We ran r²SCAN on olivine-type LiInSiO4 and found that its bulk over shear modulus is 1.76, its longitudinal sound speed is 6.55 km/s, its transverse sound speed is 3.72 km/s, its mean sound speed is 4.14 km/s, its Debye temperature is 554 K and its minimum lattice thermal conductivity is 1.6 W/(m K).

We ran rVV10 on MnC18N5H16O4 [P-1] (+3% uniaxial strain along [001]) and found that its largest spin moment on one atom is 3.200 μB, its energy relative to the unstrained cell is 0.871 meV/atom and its uniaxial stress, positive in tension is 0.891 GPa.

When NbRuRhCu [Pmmm, no. 47] (using the NbRuNiCu cell parameters) is calculated with MACE-MPA-0 (machine-learned potential), the lowest optical phonon at the zone centre (negative if imaginary) is 155.4 cm⁻¹.

When Y3GaS2 [Immm, no. 71] is calculated with r²SCAN, the bulk modulus is 81 GPa.